Simulation summary

DFT-r2SCAN predicts that BiCuPtS3 (space group P2_12_12_1, No. 19) has an energy separation between the two highest valence bands of 0.02 eV.

DFT-HSE06 predicts that FeBr2F2 (space group Cmmm) has a calculated bandgap energy of 0.0 eV.

DFT-r2SCAN predicts that MgPd6Cu2 (space group P4_2/mnm, No. 136) has a nearest-neighbour Mg–Pd distance of 2.64 Å and a nearest-neighbour Pd–Cu distance of 2.66 Å.

DFT-PBEsol predicts that Ga3BP4 (space group P-4m2, No. 115) (+2.25% biaxial strain in the (001) plane, other dimensions held) has a lowest Γ-point phonon frequency excluding acoustic modes (imaginary reported as negative) of 90.14 cm-1.

r²SCAN+rVV10 predicts that a (111)-oriented LiCoGa2 surface (space group Fm-3m, No. 225) has a surface energy of 1.3 J/m^2.

DFT-r2SCAN predicts that YScCu2As4 (space group P4mm) has a normalized first moment of the occupied As 4s projected density of states about E_F of -11.15 eV, a per-atom electron population of the occupied As(4p) states of 3.8 and a normalized first moment of the occupied As 4p projected density of states about E_F of -3.42 eV.

r²SCAN+U+rVV10 gives CuMg2O3 (space group P4/nmm, No. 129) a magnetic moment of 0.0 Bohr magnetons per atom.

DFT-PBEsol gives LaTiNi2 (space group Amm2, No. 38) a volume per atom of 17 A^3/atom.